First-principles data

Within GGA-PBEsol, SrPtNi4 (space group P-6m2, No. 187) is found to have a volume of the unit cell of 89.24 Å³ and a number of formula units Z of 1.
Within r2SCAN+rVV10, CuWF8 (space group P2_1, No. 4) is found to have a volume of the conventional unit cell (Z = 2) of 275.6 Å³.
Within HSE, pseudobrookite CoTi2O5 is found to have a unit cell volume of 363.2 Å³ and a number of atoms in the cell of 32.
Within AM05, Mg3TiRh4 (space group P4/mmm) is found to have a cell volume V of 115.6 Å³ and a number of formula units Z of 1.
Mn3Co4Si (space group Im-3m) was studied in r²SCAN, where its unit cell volume equals 178.9 Å³, its number of atoms in the cell equals 16 and its volume per atom equals 11.18 Å³.
Pt3CuNiAl3 (space group I4mm, No. 107) was studied in EAM (force field) (remark: doubtful: it relaxed to a cell whose proportions differ from the given one's by over 8%), where its unit cell volume equals 457.0 Å³, its number of atoms in the cell equals 32 and its volume per atom equals 14.28 Å³.
Within r²SCAN, BaPt (space group Pm-3m, No. 221) is found to have a unit-cell volume of 56.12 Å³ and a number of atoms in the cell of 2.
LiMg2Ir (space group Fm-3m) was studied in r²SCAN, where its unit cell volume (Z = 4) equals 251.8 Å³.
CaAgCu4 (space group I-4m2, No. 119) was studied in vdW-DF2, where its cell volume (12 atoms) equals 200.9 Å³.
Within r²SCAN, Pd2Bi (space group I4/mmm, No. 139) is found to have a unit cell volume of 111.5 Å³ and a number of atoms in the cell of 6.
Ta2NbMo8 (space group C2/m, No. 12) was studied in r²SCAN, where its volume of the unit cell (22 atoms) equals 356.4 Å³.
mullite-type PbAlO(BO3) was studied in B3LYP, where its unit cell volume (Z = 4) equals 338.5 Å³.
Within r²SCAN, ZrV2Te4 (space group Cm, No. 8) is found to have a volume of the unit cell of 367.5 Å³ and a number of atoms in the cell of 14.
Within rSCAN, Ga2B2As3Sb (space group P3m1, No. 156) is found to have a cell volume V (8 atoms) of 154.9 Å³ and a volume per atom of 19.37 Å³.
Ir7Zn (space group Fm-3m) was studied in HSE, where its unit cell volume (Z = 4) equals 446.4 Å³.
Within r2SCAN+rVV10, SnC2O4 (space group C2/c, No. 15) is found to have a unit cell volume (Z = 4) of 373.2 Å³.
Within DFT-LDA, GaS (space group R-3m, No. 166) is found to have a unit cell volume (hexagonal axes, 12 atoms) of 250.0 Å³.
Ti3MoCu2 (space group P4/mmm, No. 123) was studied in GGA-PBEsol, where its cell volume V equals 86.80 Å³ and its number of atoms in the cell equals 6.
Within MACE-MPA-0 (machine-learned potential), BaSr2Ag3O6 (space group C2/m, No. 12) is found to have a unit cell volume of 386.4 Å³ and a number of formula units Z of 2.
Within PET-MAD-S 1.6 (machine-learned potential), SrPtAs (space group P6_3/mmc, No. 194) is found to have a unit cell volume (6 atoms) of 143.2 Å³.
Within MS-B86bl, Mo2CuAl (space group I4/mmm, No. 139) is found to have a volume of the conventional unit cell (Z = 2) of 115.3 Å³ and a volume per atom of 14.41 Å³.
Within GGA-PBEsol, MgZn2WAs4 (space group I-42m, No. 121) is found to have a unit cell volume of 375.1 Å³ and a number of atoms in the cell of 16.
SrZnO2 (space group R-3m) was studied in SCAN+rVV10, where its volume of the conventional unit cell (hexagonal axes) equals 222.9 Å³ and its number of formula units Z equals 3.
InGa2B2Sb5 (space group R3m, No. 160) was studied in r2SCAN+SOC, where its unit cell volume (hexagonal axes, 30 atoms) equals 768.2 Å³.